HSE06 gives K2CrHf2S6 (C2/m) a theoretical minimum direct band gap of 1.56 eV and a theoretical E_g (with SOC) of 1.49 eV.
HSE06+SOC gives hole carriers in CaAg2PdF6 (C2/m) (remark: The holes are so heavy that they may hop rather than move in bands, which the calculation assumes) a S (600 K, doping 1e+18 cm⁻³) of 818 μV K⁻¹, a S (600 K, doping 1e+19 cm⁻³) of 619 μV K⁻¹, a S (600 K, doping 1e+20 cm⁻³) of 421 μV K⁻¹ and a S (600 K, doping 1e+21 cm⁻³) of 219 μV K⁻¹.
r2SCAN+U predicts that CuSeF6 (P-1) has a maximum spin moment within an atomic sphere of 0.80 Bohr magnetons.
PET-MAD-S 1.6 (machine-learned potential) gives ordered ZnS0.625Te0.375 (P3m1) a frequency of the lowest Γ-point optical mode (negative values denote imaginary frequencies) of 26.47 cm⁻¹, a mean κ_lat (T = 300 K) of 9.148 W m⁻¹ K⁻¹, a κ_L perpendicular to c at room temperature of 10.52 W m⁻¹ K⁻¹, a c-axis phonon thermal conductivity κ_ph at room temperature of 6.406 W m⁻¹ K⁻¹ and an orientation-averaged phonon thermal conductivity at room temperature for isotopically pure material of 9.490 W m⁻¹ K⁻¹.
r2SCAN gives CsIn3F10 (Pmma) a shear modulus μ of 31.2 GPa, an elastic modulus (E) of 77.0 GPa, a ν of 0.23, a volumetric mass density of 5.13 g/cm3, a bulk modulus −V(∂P/∂V) of 44.1 GPa and an A^U of 1.9.
r2SCAN with independent particles and HSE06's gap, at 1000 nm gives wolframite-type MgWO4 (P2/c) (gap: HSE06, wavelength: 1000, thickness: 500) a refractive index at 1000 nm (for photon energies below the direct gap) of 2.10 and a refractive-index anisotropy Δn at 1000 nm (when below the direct energy gap) of 0.102.
r2SCAN gives GdGaO2 (R-3m) an E_f of -2.53 eV per atom.
r2SCAN gives YbOsB2 (Pnma) a plasma energy ħω_p of 0.50 eV, a r.m.s. Fermi speed of 1.07 ×10⁵ m/s, a ρ_0 × λ of 237 ×10⁻¹⁶ Ω m², an ω_p,min of 0.42 eV, a largest principal plasma frequency of 0.58 eV and a ρλ product along the best axis of 192 ×10⁻¹⁶ Ω m².
PBEsol+DMFT gives NaLaNiCuAs2 (P-6m2) (2 + 2 superlattice) a max. long-lived d moment (PM state) of 0.123 Bohr magnetons, a largest unscreened (instantaneous) d-shell local moment of 0.997 Bohr magnetons and a QP mass enhancement of 1.299.
HSE06 predicts that La2Se2S (Cmc21) has a theoretical band gap E_g of 1.54 eV.
r2SCAN+rVV10 with HSE06 band edges gives F substituting for Se (F_Se) in SiSeS (P21/c) a (+1/0) level relative to the valence band maximum of 1.58 eV, a donor ionization energy (+1/0) of 2.12 eV, an acceptor ionization energy (0/−1) of 2.23 eV and a (0/−1) level's depth below the conduction band minimum of 1.47 eV.
r2SCAN gives Rb2MgH4 (Pnma) a slope of ω(P) for the highest-energy phonon of 40.1 cm-1/GPa, a mode Grüneisen parameter γ(ω_max) of 0.39, a minimum mode Grüneisen parameter for frequencies at or above 50 cm-1 of 0.09 and a volumetric elastic modulus of 14 GPa.